Formula & Symmetry & Case & Theory & Remark & Result \\
\hline
AgPuF6 & R-3 & - & r2SCAN+U & - & energy above hull 97 meV/atom; density 5.25 g/cm³ \\
Sc2Zn3Al & P63/mmc & neutral Al-on-Sc antisite, 36-atom cell & r²SCAN & - & density of states within about 0.4 eV of the Fermi level 0.651 states/eV per atom \\
ZnTa2O6 & P42/mnm & holes & r2SCAN + SOC & - & highest power factor over relaxation time (with a coefficient of at least 100 microvolt per K, 300 K) 6.2 ×10¹⁰ W/(m K² s) \\
Ag2Sn3Se8 & C2/m & - & r2SCAN+rVV10 & - & formation energy -0.2 eV/atom \\
C2H4Ba2F2O6S2 & P21/c & - & r2SCAN+rVV10 & - & energy above hull 105 meV/atom; cohesive energy 4.81 eV/atom; density 3.60 g/cm³ \\
AgGaTe2 & P-4m2 & holes & HSE06 + SOC & - & Seebeck coefficient at 900 K (doping 1e+18 per cm³) -103 μV/K; Seebeck coefficient at 900 K (doping 1e+19 per cm³) 281 μV/K; Seebeck coefficient at 900 K (doping 1e+20 per cm³) 223 μV/K; Seebeck coefficient at 900 K (doping 1e+21 per cm³) 104 μV/K \\
Ti6FePd & C2/m & - & r²SCAN & - & elastic constant (C44) 69.7 GPa; elastic constant (C55) 52.4 GPa; elastic constant (C66) 58.9 GPa; elastic constant (C15) 1.0 GPa; elastic constant (C25) -22.8 GPa; elastic constant (C35) 12.9 GPa \\
Na3PoS2 & Ibam & - & r2SCAN+rVV10 & - & states at the Fermi level per eV per atom of its element (Po 6p) 1.11; states at the Fermi level per eV per atom of its element (S 3p) 0.55 \\
SrCaZnGa & F-43m & in the SrCaMgGa lattice & r²SCAN & - & density of states within about 0.2 eV of the Fermi level 0.617 states/eV per atom; Drude plasma energy (mean over directions) 4.927 eV; resistivity times mean free path, ρλ (mean over directions) 14.69 10⁻¹⁶ Ω m² \\
TiSn7O16 & Immm & missing titanium atom & HSE & - & transition level above valence band (-3/-4) 2.03 eV; transition level below conduction band (-3/-4) 1.36 eV \\
MgHg4S5 & P3m1 & -2% uniaxial strain along [1-100] & GGA-PBEsol & - & energy relative to the unstrained cell 1.329 meV/atom; uniaxial stress, positive in tension -0.838 GPa \\
Na4(O2)F5 & C2/m & - & r²SCAN & - & magnetic moment 0.1 μB/atom \\
calcium ferrite-type magnesium aluminum oxide & - & n-type conduction & HSE06 + SOC & - & Seebeck coefficient at 600 K (doping 1e+18 per cm³) -460 μV/K; Seebeck coefficient at 600 K (doping 1e+19 per cm³) -266 μV/K; Seebeck coefficient at 600 K (doping 1e+20 per cm³) -100 μV/K \\
Nd(IO3)3 & P21/c & Cl on O's site, site 4e at 0.33 0.59 0.88 & HSE & further charges may be stable; 4f levels left out & transition level above valence band (+1/-1) 2.49 eV; transition level below conduction band (+1/-1) 2.42 eV \\
Sr2Rh3ZnGa4 & P-4m2 & - & r²SCAN & - & resistivity times mean free path along worst axis 27.0 ×10⁻¹⁶ Ω m² \\
tetragonal ZnSnAs2(100)/tetragonal CdGeAs2(100) stack, fit 3 & - & - & r2SCAN+rVV10 & - & work of separation 1.63 J/m²; shortest distance across 2.43 Å; interface dipole 0.06 eV \\